[r2SCAN+D3] K2PdSe10 (Pbam): cell volume per atom = 29.0 A^3/atom
[SevenNet-l3i5 (machine-learned potential)] Cd₂LaNi (Cmcm, #63), +0.75% uniaxial deformation along [010]: cell volume per atom = 22.5 A^3/atom
[r2SCAN+rVV10] CsK₂Sn₂Cl₇ (Imm2, #44): cell volume per atom = 32.7 A^3/atom
[DFT-r2SCAN] CaPdPt₂ (R3̄m, #166): cell volume per atom = 18.3 A^3/atom
[r2SCAN+U] Sr₃LuFeO₆ (R3̄c, #167): cell volume per atom = 14.1 A^3/atom
[DFT-PBEsol] TaNiCu₂ (P4mm, #99): cell volume per atom = 12.6 A^3/atom
[r2SCAN+rVV10] Pt₂Te₄Cl (R3̄m, #166): cell volume per atom = 24.9 A^3/atom
[B1WC] SiSn (P4122): cell volume per atom = 26.3 A^3/atom
[DFT-PBEsol] CoNi5 (P-62m), -1% biaxial strain in the (0001) plane: cell volume per atom = 10.3 A^3/atom
[DFT-r2SCAN] NpCuSbO (P4/nmm, #129): cell volume per atom = 18.2 A^3/atom
[r2SCAN+rVV10] CaIn2SnTe4 (P2/m): cell volume per atom = 31.0 A^3/atom
[PET-OMat-S (machine-learned potential)] MnCo₄Ni₈ (C2/m, #12): cell volume per atom = 10.9 A^3/atom
[optB88-vdW] CuZn₂Ge (Pmm2, #25): cell volume per atom = 15.6 A^3/atom
[DFT-r2SCAN] LiSr₃RuO₆ (R3̄c, #167): cell volume per atom = 13.5 A^3/atom
[r2SCAN+rVV10] In₂RuI₈ (C2/m, #12): cell volume per atom = 39.0 A^3/atom
[PET-OMat-S+D3(BJ) (machine-learned potential)] Mg₂Ga₂S₅ (P3̄m1, #164), -2% equibiaxial strain in (0001): cell volume per atom = 19.3 A^3/atom
[DFT-r2SCAN] Co₃Pd₃C (P31m, #157): cell volume per atom = 12.5 A^3/atom
[DFT-r2SCAN] MgCu₂P₂ (P3̄m1, #164): cell volume per atom = 15.6 A^3/atom
[DFT-HSE06] Pb₂MgSnTe₄ (R3m, #160), +1% equibiaxial strain in (112̄0): cell volume per atom = 32.2 A^3/atom
[DFT-r2SCAN] NaPbInF₆ (P4₂nm, #102): cell volume per atom = 16.4 A^3/atom
[r2SCAN+U] Ba₂FeScO₅ (P2₁/m, #11): cell volume per atom = 15.5 A^3/atom
[GFN1-xTB (tight binding)] Ga₃AlP₃Sb (R3m, #160): cell volume per atom = 23.4 A^3/atom
[r2SCAN+rVV10] C₈H₁₂Cl₂N₄Zn (P1̄, #2): cell volume per atom = 10.2 A^3/atom
[DFT-r2SCAN] BaCu₃InS₄ (Ama2, #40): cell volume per atom = 21.1 A^3/atom
[DFT-PBEsol] YPTe (P2₁/m, #11): cell volume per atom = 23.1 A^3/atom
[DFT-r2SCAN] CaMg₅Ag₂ (Immm, #71): cell volume per atom = 23.4 A^3/atom
[DFT-HSE06] Tl₂SiSe₃ (P1̄, #2), -1.6% equibiaxial strain in (001): cell volume per atom = 30.7 A^3/atom
[r2SCAN+rVV10] RbCeBeSe₄ (P2₁/m, #11): cell volume per atom = 26.6 A^3/atom
[r2SCAN+rVV10] Rb3DyBi2S6 (C2/m): cell volume per atom = 27.9 A^3/atom
[DFT-r2SCAN] Mo₀.₅Ta₀.₅ (Im3̄m, #229), randomly substituted solid solution: cell volume per atom = 16.7 A^3/atom
[DFT-r2SCAN] SrMo₂O₄ (P1̄, #2): cell volume per atom = 12.9 A^3/atom
[DFT-r2SCAN] Ga₂AlP₂As (Imm2, #44): cell volume per atom = 21.1 A^3/atom